DFT results

r²SCAN predicts that YSc3Pt4 in P4/mmm has a mean Bader effective charge Q_B of Y of 1.75 e, a mean Bader effective charge Q_B of Sc of 1.68 e and a mean Bader effective charge Q_B of Pt of -1.70 e.
r²SCAN gives K2LaTa5O15 in P4/mbm a mean Bader effective charge Q_B of K of 0.88 e, a mean Bader effective charge Q_B of La of 2.19 e, a mean Bader effective charge Q_B of Ta of 3.07 e and a mean Bader effective charge Q_B of O of -1.29 e.
r2SCAN+rVV10 gives C16H18OS in P-1 a mean Bader effective charge Q_B of C of -0.05 e, a mean Bader effective charge Q_B of H of 0.05 e, a mean Bader effective charge Q_B of O of -1.34 e and a mean Bader effective charge Q_B of S of 1.25 e.
r2SCAN+rVV10 gives Cs2TaSI5 in I4mm a mean Bader effective charge Q_B of Cs of 0.84 e, a mean Bader effective charge Q_B of Ta of 1.97 e, a mean Bader effective charge Q_B of S of -0.81 e and a mean Bader effective charge Q_B of I of -0.57 e.
r²SCAN gives SnGeSi2 in I-42d a mean Bader effective charge Q_B of Sn of 0.23 e, a mean Bader effective charge Q_B of Ge of -0.28 e and a mean Bader effective charge Q_B of Si of 0.02 e.
r2SCAN+U gives K3LiPu2O9 in P-3m1 a mean Bader effective charge Q_B of K of 0.86 e, a mean Bader effective charge Q_B of Li of 0.93 e, a mean Bader effective charge Q_B of Pu of 2.72 e and a mean Bader effective charge Q_B of O of -0.99 e.
r²SCAN gives Mg2Pt3Zn4 in C2/m a mean Bader effective charge Q_B of Mg of 1.62 e, a mean Bader effective charge Q_B of Pt of -1.34 e and a mean Bader effective charge Q_B of Zn of 0.19 e.
r2SCAN+rVV10 gives Tl3NbS4 in P-1 a mean Bader effective charge Q_B of Tl of 0.62 e, a mean Bader effective charge Q_B of Nb of 1.91 e and a mean Bader effective charge Q_B of S of -0.94 e.
r²SCAN gives Ca3Ni2Cu2Sb4 in P-3m1 a mean Bader effective charge Q_B of Ca of 1.42 e, a mean Bader effective charge Q_B of Ni of -0.21 e, a mean Bader effective charge Q_B of Cu of -0.34 e and a mean Bader effective charge Q_B of Sb of -0.80 e.
r²SCAN predicts that Ti3IrN in Cmcm has a mean Bader effective charge Q_B of Ti of 1.40 e, a mean Bader effective charge Q_B of Ir of -2.33 e and a mean Bader effective charge Q_B of N of -1.88 e.
r²SCAN predicts that Nb4VSn2 in R-3m has a mean Bader effective charge Q_B of Nb of 0.24 e, a mean Bader effective charge Q_B of V of 0.58 e and a mean Bader effective charge Q_B of Sn of -0.77 e.
r²SCAN predicts that Cu2AuAlSe4 in I-42m has a mean Bader effective charge Q_B of Cu of 0.50 e, a mean Bader effective charge Q_B of Au of 0.10 e, a mean Bader effective charge Q_B of Al of 2.19 e and a mean Bader effective charge Q_B of Se of -0.82 e.
r²SCAN predicts that Sr2IrPt3Si4 in P-4m2 has a mean Bader effective charge Q_B of Sr of 1.39 e, a mean Bader effective charge Q_B of Ir of -1.17 e, a mean Bader effective charge Q_B of Pt of -1.63 e and a mean Bader effective charge Q_B of Si of 0.82 e.
r2SCAN+rVV10 gives PbO in Fmm2 a mean Bader effective charge Q_B of Pb of 1.24 e and a mean Bader effective charge Q_B of O of -1.24 e.
r²SCAN predicts that Ni2MnS4 in Imma has a mean Bader effective charge Q_B of Ni of 0.71 e, a mean Bader effective charge Q_B of Mn of 1.32 e and a mean Bader effective charge Q_B of S of -0.68 e.
r²SCAN gives Sc4PdPt5 in C2/m a mean Bader effective charge Q_B of Sc of 1.69 e, a mean Bader effective charge Q_B of Pd of -0.40 e and a mean Bader effective charge Q_B of Pt of -1.27 e.